First-principles data

According to HSE06+SOC, orthorhombic HfPtSi (space group Pnma) has an intrinsic a-axis conductivity normalised by the relaxation time τ at 300 K of 14 ×10¹⁸ per Ω m s, an intrinsic a-axis conductivity normalised by the relaxation time τ at 600 K of 17 ×10¹⁸ per Ω m s, an intrinsic a-axis conductivity normalised by the relaxation time τ at 900 K of 20 ×10¹⁸ per Ω m s, an intrinsic b-axis conductivity normalised by the relaxation time τ at 300 K of 28 ×10¹⁸ per Ω m s, an intrinsic b-axis conductivity normalised by the relaxation time τ at 600 K of 33 ×10¹⁸ per Ω m s and an intrinsic b-axis conductivity normalised by the relaxation time τ at 900 K of 41 ×10¹⁸ per Ω m s.

According to r2SCAN+SOC, BeCdGe2P4 (space group I-4) has an intrinsic a-axis conductivity normalised by the relaxation time τ at 600 K of 4e-05 ×10¹⁸ per Ω m s, an intrinsic a-axis conductivity normalised by the relaxation time τ at 900 K of 0.0048 ×10¹⁸ per Ω m s, an intrinsic σ/τ along c at 600 K of 3.3e-05 ×10¹⁸ per Ω m s and an intrinsic σ/τ along c at 900 K of 0.0039 ×10¹⁸ per Ω m s.

At the HSE06+SOC level, cubic ordered AlSb$_{0.125}$As$_{0.875}$ (space group F$\bar{4}$3m) shows a ratio of electrical conductivity to relaxation time at 900 K without doping of 0.00034 ×10¹⁸ per Ω m s.

At the r2SCAN+SOC level, orthorhombic CoPZr (space group Pnma) (remark: The undoped crystal's own electrons and holes change the coefficient by 10 μV/K or more up to 10²¹ per cm³ at 300 K, up to 10²¹ at 600 K and up to 10²¹ at 900 K, and the second set's often at heavier doping and lower temperature too. Those values, of which some even have their sign reversed, hang on the overlap, and on giving electrons and holes the same relaxation time. r2SCAN can close a real gap. HSE06 gives these bands no gap) shows an intrinsic a-axis conductivity normalised by the relaxation time τ at 300 K of 13 ×10¹⁸ per Ω m s, an intrinsic a-axis conductivity normalised by the relaxation time τ at 600 K of 14 ×10¹⁸ per Ω m s, an intrinsic a-axis conductivity normalised by the relaxation time τ at 900 K of 17 ×10¹⁸ per Ω m s, an intrinsic b-axis conductivity normalised by the relaxation time τ at 300 K of 27 ×10¹⁸ per Ω m s, an intrinsic b-axis conductivity normalised by the relaxation time τ at 600 K of 36 ×10¹⁸ per Ω m s and an intrinsic b-axis conductivity normalised by the relaxation time τ at 900 K of 46 ×10¹⁸ per Ω m s.

At the r2SCAN+SOC level, orthorhombic BaIn$_4$Ir (space group Pmma) (remark: The undoped crystal's own electrons and holes change the coefficient by 10 μV/K or more up to 10²⁰ per cm³ at 300 K, up to 10²¹ at 600 K and up to 10²¹ at 900 K, and the second set's often at heavier doping and lower temperature too. Those values hang on the overlap, and on giving electrons and holes the same relaxation time. HSE06 gives these bands no gap) shows an intrinsic a-axis conductivity normalised by the relaxation time τ at 300 K of 150 ×10¹⁸ per Ω m s, an intrinsic a-axis conductivity normalised by the relaxation time τ at 600 K of 150 ×10¹⁸ per Ω m s, an intrinsic a-axis conductivity normalised by the relaxation time τ at 900 K of 150 ×10¹⁸ per Ω m s, an intrinsic b-axis conductivity normalised by the relaxation time τ at 300 K of 290 ×10¹⁸ per Ω m s, an intrinsic b-axis conductivity normalised by the relaxation time τ at 600 K of 290 ×10¹⁸ per Ω m s and an intrinsic b-axis conductivity normalised by the relaxation time τ at 900 K of 290 ×10¹⁸ per Ω m s.

At the HSE06+SOC level, Ag2HgSnTe3S (space group Cm) shows a ratio of electrical conductivity to relaxation time at 300 K without doping of 0.00017 ×10¹⁸ per Ω m s, a ratio of electrical conductivity to relaxation time at 600 K without doping of 0.035 ×10¹⁸ per Ω m s and a ratio of electrical conductivity to relaxation time at 900 K without doping of 0.29 ×10¹⁸ per Ω m s.

According to r2SCAN+SOC, monoclinic CoSb$_2$ (space group P2$_1$/c) (remark: The undoped crystal's own electrons and holes change the coefficient by 10 μV/K or more up to 10²⁰ per cm³ at 300 K, up to 10²⁰ at 600 K and up to 10²¹ at 900 K, and the second set's often at heavier doping and lower temperature too. Those values, of which some even have their sign reversed, hang on the overlap, and on giving electrons and holes the same relaxation time. HSE06 gives these bands no gap) has a σ/τ in the direction of maximum conductivity at zero doping and T = 300 K of 24 ×10¹⁸ per Ω m s, a σ/τ in the direction of maximum conductivity at zero doping and T = 600 K of 36 ×10¹⁸ per Ω m s, a σ/τ in the direction of maximum conductivity at zero doping and T = 900 K of 49 ×10¹⁸ per Ω m s, a σ$_2$/τ (undoped, 300 K) of 13 ×10¹⁸ per Ω m s, a σ$_2$/τ (undoped, 600 K) of 22 ×10¹⁸ per Ω m s and a σ$_2$/τ (undoped, 900 K) of 32 ×10¹⁸ per Ω m s.

According to r2SCAN+SOC, rhombohedral AgInS$_2$ (space group R$\bar{3}$m) (remark: The undoped crystal's own electrons and holes change the coefficient by 10 μV/K or more up to 10¹⁹ per cm³ at 600 K and up to 10²⁰ at 900 K, and the second set's often at heavier doping and lower temperature too. Those values, of which some even have their sign reversed, hang on the gap, and on giving electrons and holes the same relaxation time. r2SCAN usually makes a gap too narrow. HSE06 gives these bands a gap of 0.90 eV) has a ratio of electrical conductivity to relaxation time at 300 K without doping of 0.0056 ×10¹⁸ per Ω m s, a ratio of electrical conductivity to relaxation time at 600 K without doping of 0.61 ×10¹⁸ per Ω m s and a ratio of electrical conductivity to relaxation time at 900 K without doping of 3.5 ×10¹⁸ per Ω m s.

According to HSE06+SOC, Ca5Al2P6 (space group Pbam) has a ratio of electrical conductivity to relaxation time at 600 K without doping of 0.00011 ×10¹⁸ per Ω m s and a ratio of electrical conductivity to relaxation time at 900 K without doping of 0.0082 ×10¹⁸ per Ω m s.

According to r2SCAN+SOC, tetragonal AsOYZn (space group P4/nmm) has an intrinsic a-axis conductivity normalised by the relaxation time τ at 900 K of 0.0022 ×10¹⁸ per Ω m s and an intrinsic σ/τ along c at 900 K of 0.00051 ×10¹⁸ per Ω m s.

At the r2SCAN+SOC level, hexagonal CuGeSc (space group P$\bar{6}$2m) (remark: The undoped crystal's own electrons and holes change the coefficient by 10 μV/K or more up to 10²¹ per cm³ at 300 K, up to 10²¹ at 600 K and up to 10²¹ at 900 K, and the second set's often at heavier doping and lower temperature too. Those values, of which some even have their sign reversed, hang on the overlap, and on giving electrons and holes the same relaxation time. r2SCAN can close a real gap. HSE06 gives these bands no gap) shows a ratio of electrical conductivity to relaxation time at 300 K without doping of 69 ×10¹⁸ per Ω m s, a ratio of electrical conductivity to relaxation time at 600 K without doping of 69 ×10¹⁸ per Ω m s and a ratio of electrical conductivity to relaxation time at 900 K without doping of 71 ×10¹⁸ per Ω m s.

At the r2SCAN+SOC level, tetragonal In$_2$Se$_2$Te (space group I4$_1$md) shows a ratio of electrical conductivity to relaxation time at 900 K without doping of 0.00017 ×10¹⁸ per Ω m s.

At the HSE06+SOC level, orthorhombic BaGeSr (space group Pnma) shows an intrinsic σ/τ along c at 300 K of 0.00040 ×10¹⁸ per Ω m s, an intrinsic σ/τ along c at 600 K of 0.037 ×10¹⁸ per Ω m s and an intrinsic σ/τ along c at 900 K of 0.23 ×10¹⁸ per Ω m s.

At the r2SCAN+SOC level, monoclinic Ba$_2$BrP$_7$ (space group P2$_1$/m) shows a σ/τ in the direction of maximum conductivity at zero doping and T = 900 K of 0.00053 ×10¹⁸ per Ω m s, a σ$_2$/τ (undoped, 900 K) of 0.00011 ×10¹⁸ per Ω m s and an undoped electrical conductivity over relaxation time along the third principal axis at 900 K of 8.2e-05 ×10¹⁸ per Ω m s.

At the r2SCAN+SOC level, YCuSnS3 (space group P21/m) shows a ratio of electrical conductivity to relaxation time at 900 K without doping of 0.00074 ×10¹⁸ per Ω m s.

According to HSE06+SOC, α-P$_4$Ru (space group P2$_1$/c) has a ratio of electrical conductivity to relaxation time at 900 K without doping of 0.0023 ×10¹⁸ per Ω m s.